DFT results

compound & space group & theory & result \\
\hline
Au2In2Y & I4/mmm, #139 & DFT (r2SCAN) & unit cell volume 226.8 Å³; number of atoms in the cell 10 \\
NiSi3Y2 & P6/mmm, #191 & DFT (r2SCAN) & unit cell volume (Z = 2) 221.4 Å³ \\
Co2La2Sn & Cmce, #64 & DFT (PBE) & unit cell volume (20 atoms) 442.6 Å³ \\
Ge7Si3 & R3m, #160 & PET-OMat-S (machine-learned potential) & unit cell volume (hexagonal axes) 681.0 Å³; number of formula units Z 3; volume per atom 22.70 Å³ \\
W2NbGeSi5 & Cm & DFT (PBE) & unit cell volume (18 atoms) 257.9 Å³; volume per atom 14.33 Å³ \\
Fe7Co4Mn3 & P4/mmm & DFT (PBE) & unit cell volume (14 atoms) 159.8 Å³ \\
GeSnTe2 & Fd-3m, #227 & DFT (PBEsol) & unit cell volume 1816 Å³; number of atoms in the cell 64; volume per atom 28.38 Å³ \\
Os5B6 & P63/mmc & DFT (r2SCAN) & unit cell volume (22 atoms) 219.1 Å³ \\
PtAg2 & Fm-3m & DFT (PBE) & unit cell volume (Z = 4) 249.5 Å³ \\
CoMnSe3 & Pmn2_1, #31 & r²SCAN+rVV10 & unit cell volume (Z = 16) 1446 Å³; volume per atom 18.07 Å³ \\
Hf3TiO8 & P-4m2 & MACE-MPA-0+D3(BJ) (machine-learned potential) & unit cell volume (12 atoms) 128.9 Å³ \\
AgBO2 & C2/c & rev-vdW-DF2 & unit cell volume (16 atoms) 196.6 Å³ \\
BaO5Ti2 & Cmce, #64 & DFT (r2SCAN) & unit cell volume (64 atoms) 844.2 Å³ \\
Ba2S3Sr & Immm, #71 & WC & unit cell volume (12 atoms) 364.2 Å³; volume per atom 30.35 Å³ \\
Co3Ni2Si5 & P4/mmm, #123 & DFT (PBEsol) & unit cell volume (10 atoms) 106.1 Å³; volume per atom 10.61 Å³ \\
NaSe2Y & R-3m, #166 & SevenNet-0 (machine-learned potential) & unit cell volume (hexagonal axes) 313.7 Å³; number of formula units Z 3 \\
Cl6Cu2Ge & R-3, #148 & r²SCAN+D3(BJ) & unit cell volume (hexagonal axes, Z = 3) 569.2 Å³ \\
B3 CTi & - & GFN1-xTB (tight binding) & unit cell volume 95.74 Å³; number of atoms in the cell 8; volume per atom 11.97 Å³ \\
baddeleyite-type HfO2 & - & DFT (PBEsol) & unit cell volume (12 atoms) 137.0 Å³ \\
Y5Bi4Te & I4/m & DFT (r2SCAN) & unit cell volume 623.0 Å³; number of atoms in the cell 20; volume per atom 31.15 Å³ \\
Hf3PtS7Te & R3m, #160 & DFT (r2SCAN) & unit cell volume (hexagonal axes, 36 atoms) 842.0 Å³ \\
P2SrZn2 & P-3m1, #164 & revTPSS & unit cell volume (Z = 1) 101.3 Å³; volume per atom 20.27 Å³ \\
CoRuW2 & P4/mmm, #123 & DFT (r2SCAN) & unit cell volume (4 atoms) 55.50 Å³ \\
LaRu2Si & Cmcm, #63 & optPBE-vdW & unit cell volume 310.4 Å³; number of formula units Z 4; volume per atom 19.40 Å³ \\
Co5Na2O14Si4 & P-1, #2 & PBE+U & unit cell volume (25 atoms) 304.0 Å³ \\
NbSiC2 & Pmc21 & PET-MAD-S 1.6 (machine-learned potential) & unit cell volume 94.36 Å³; number of formula units Z 2 \\
Al3LaNi2 & P6/mmm, #191 & DFT (LDA) & unit cell volume (6 atoms) 96.33 Å³ \\
AlC2GeTi4 & P-6m2, #187 & DFT (PBE) & unit cell volume (8 atoms) 109.7 Å³ \\
B8CoV & P2_1/c, #14 & DFT (r2SCAN) & unit cell volume (20 atoms) 149.4 Å³ \\
CoIrPdTi & Pmmm, #47 & DFT (r2SCAN) & unit cell volume (Z = 1) 55.12 Å³ \\
Ba2O8P2Zn & P2_1/c, #14 & DFT (r2SCAN) & unit cell volume (Z = 4) 764.4 Å³; volume per atom 14.70 Å³ \\
CdF7LiNi2 & Imma, #74 & PBE+U & unit cell volume (44 atoms) 536.4 Å³; volume per atom 12.19 Å³ \\